Compound & Space group & Functional & Remark & Result \\
\hline
IrSn₈ & P6̄2m, hexagonal & DFT (PBEsol) & - & cell volume V (Z = 1) 225.5 Å³ \\
Ni₄PdPt & Pmm2, orthorhombic & r2SCAN meta-GGA & - & cell volume V 146.8 Å³; number of formula units Z 2 \\
Mn₂Au₄Pd₃ & C2/m, monoclinic & PET-OMat-S (machine-learned potential) & not the ground state & cell volume V 293.4 Å³; number of formula units Z 2; volume per atom 16.30 Å³ \\
Ga2PAs & P3m1 & PBE+D3(BJ) & - & cell volume V 87.48 Å³; number of formula units Z 1; volume per atom 21.87 Å³ \\
Fe₂Pt & Cmmm, orthorhombic & MACE-MPA-0 (machine-learned potential) & - & cell volume V 160.7 Å³; number of atoms in the cell 12 \\
PtCd₃ & C2/m, monoclinic & DFT (PBEsol) & - & cell volume V (8 atoms) 145.5 Å³ \\
W₅O₁₁(PO₄)₂ & P2₁, monoclinic & r2SCAN+U & - & cell volume V (52 atoms) 719.2 Å³ \\
RuRhNiAl₃ & P4mm, tetragonal & PET-OMAD-S (machine-learned potential) & - & cell volume V 76.14 Å³; number of formula units Z 1; volume per atom 12.69 Å³ \\
MgTiPtIr & F4̄3m, cubic & DFT (PBEsol) & - & cell volume V (16 atoms) 238.5 Å³ \\
Ge₂Si & C2/m, monoclinic & DFT (PBEsol) & - & cell volume V 263.1 Å³; number of formula units Z 4; volume per atom 21.92 Å³ \\
CsTl2NbSe4 & I-42m & HSE06 hybrid DFT & - & cell volume V 565.8 Å³; number of atoms in the cell 16 \\
cubic indium monoarsenide & F4̄3m, cubic & HSE06+D3 & - & cell volume V (8 atoms) 218.6 Å³ \\
ZrP₂O₇ (zirconium(IV) pyrophosphate) & R3̄, rhombohedral & r2SCAN+U & - & cell volume V (hexagonal axes) 478.8 Å³; number of formula units Z 3; volume per atom 15.96 Å³ \\
fcc zirconium & - & r2SCAN meta-GGA & - & cell volume V (4 atoms) 93.32 Å³ \\
Bi2MnTe4 & R-3m & r2SCAN+D4 & - & cell volume V (hexagonal axes) 676.8 Å³; number of atoms in the cell 21; volume per atom 32.23 Å³ \\
SrMgIn₂Zn₂ & P3̄m1, trigonal & HSE03 & - & cell volume V (6 atoms) 146.1 Å³ \\